Simulation summary

We ran r2SCAN, averaged at 300 K, over all directions on BeAl2SiN4 (space group Pmn21, No. 31) and found that its mean hole mass is 1.19 mₑ.
When chalcopyrite CuAlTe2 is calculated with r2SCAN+rVV10, averaged at 300 K, the mean hole mass is 0.56 mₑ.